DFT results

[r2SCAN+D3(BJ)] S4Se4TaW3 (Imm2): unit-cell volume = 471.0 Å³, number of formula units Z = 2
[PBEsol] Al7Cu2Pt5 (Cmmm): unit-cell volume (28 atoms) = 389.9 Å³, volume per atom = 13.92 Å³